Calculated properties

Within r2SCAN+rVV10, Rb2Tl2PbBr6 [C2/m] is found to have a conventional cell volume of 853.6 Å³ and a number of atoms in the cell of 22.
HfAgNiCu [Pmmm] was studied in MS-PBEl, where its conventional cell volume equals 59.48 Å³, its number of formula units Z equals 1 and its volume per atom equals 14.87 Å³.
PbFCl-type SmOCl was studied in PBEsol, where its conventional cell volume equals 103.0 Å³, its number of atoms in the cell equals 6 and its volume per atom equals 17.16 Å³.
Within PBEsol, Ga7P2Bi4Sb [R3m] is found to have a conventional cell volume (hexagonal axes) of 1165 Å³, a number of formula units Z of 3 and a volume per atom of 27.73 Å³.
ordered Cd0.75Zn0.25S0.5Te0.5 [Pm] was studied in MACE-MPA-0 (machine-learned potential), where its conventional cell volume equals 236.6 Å³, its number of atoms in the cell equals 8 and its volume per atom equals 29.57 Å³.
ZnCl2 [I-42d] was studied in r²SCAN, where its conventional cell volume (12 atoms) equals 309.6 Å³.
Within r²SCAN, Rb2SiSb2 [Ibam] is found to have a conventional cell volume of 791.2 Å³, a number of formula units Z of 4 and a volume per atom of 39.56 Å³.
Within PBE+U, pyrochlore FeF3 is found to have a conventional cell volume of 1154 Å³ and a number of formula units Z of 16.
Within PBEsol, NaLiSeO4 [I-4] is found to have a conventional cell volume (14 atoms) of 210.0 Å³.
TaWRuNi5 [Amm2] was studied in MACE-MPA-0 (machine-learned potential), where its conventional cell volume equals 201.2 Å³ and its number of atoms in the cell equals 16.
Within r²SCAN, Cs2PdH4 [I4/mmm] is found to have a conventional cell volume of 347.5 Å³ and a number of formula units Z of 2.
GaS2 [P-1] was studied in r2SCAN+D4, where its conventional cell volume equals 134.2 Å³ and its number of formula units Z equals 2.
Within r²SCAN, Ag4TeO5 [I4/m] is found to have a conventional cell volume of 274.6 Å³ and a number of atoms in the cell of 20.
Within TM, Zn3Ga [I4/mmm] is found to have a conventional cell volume (8 atoms) of 116.6 Å³.
Within revPBE, Cs2CO3 [P21/c] is found to have a conventional cell volume (Z = 4) of 589.0 Å³.
Y2BiO2 [I4/mmm] was studied in TM, where its conventional cell volume equals 198.5 Å³ and its number of formula units Z equals 2.